Computed values

r2SCAN predicts that tetragonal Ca5PdAg4 [P4/mmm, No. 123] has a unit cell volume (Z = 1) of 242.5 Å³.